PET-OMAD-S (machine-learned potential) gives cubic gallium antimonide a volume of 28.5 Å³ per atom.
r²SCAN predicts that Tl-1212 TlBa2PrCu2O7 has a bulk over shear modulus of 1.95, a longitudinal sound speed of 5.05 km/s, a transverse sound speed of 2.78 km/s, a mean sound speed of 3.10 km/s, a Debye temperature of 376 K and a minimum lattice thermal conductivity of 0.98 W/(m K).
r²SCAN gives CaCu2Sn in #166 (at the lattice parameters of CaPd2Sn) a density of states within about 0.2 eV of the Fermi level of 0.201 states/eV per atom, a Drude plasma energy (mean over directions) of 4.203 eV, a Drude plasma energy (in the basal plane) of 4.856 eV, a Drude plasma energy (along c) of 2.413 eV, a resistivity times mean free path, ρλ (mean over directions) of 24.69 10⁻¹⁶ Ω m² and a resistivity times mean free path, ρλ (in the basal plane) of 18.95 10⁻¹⁶ Ω m².
Boltzmann equation in r2SCAN+rVV10 predicts that PtSnTe in #29 (temperature: 300) has a mean lattice thermal conductivity in r2SCAN with dispersion forces at 300 K of 10.2 W/(m K), a lattice thermal conductivity in its worst direction at 300 K by the Boltzmann equation in r2SCAN of 9.28 W/(m K), a ratio of the best direction's lattice thermal conductivity to the worst's at 300 K by the Boltzmann equation in r2SCAN of 1.19, a mean width of the phonons, as a share of their frequency, at 300 K by the Boltzmann equation in r2SCAN of 0.34 % and a share of the lattice thermal conductivity that is tunnelling between modes at 300 K by the Boltzmann equation in r2SCAN of 0.63 %.
r²SCAN predicts that Sr3Zn2 in P4/mbm has a nearest neighbours (Zn–Zn) of 2.56 Å and a nearest neighbours (Sr–Zn) of 3.39 Å.
MS-B86bl gives Mg3CdPbO6 in #160 (remark: doubtful: it includes the strain energy of another functional's geometry) a formation energy of -1.49 eV per atom.
HSE06 predicts that Cu2F3 in C2/c has a theoretical gap of one spin of 3.72 eV.
r²SCAN gives Mg2Ru5B4 in #55 an interband ε2 (0.5 eV) of 38, an interband ε2 (0.75 eV) of 22, an interband ε2 (1 eV) of 13, an interband ε2 (1.25 eV) of 13, an interband ε2 (1.5 eV) of 17 and an interband ε2 (2 eV) of 19.